Simulation summary

- rhombohedral barium platinum gold antimonide Ba3PtAu2Sb3 (R32, No. 155), lattice parameters set to Ba3PtAu2As3 values: HSE06 hybrid DFT computed band gap 0.0 eV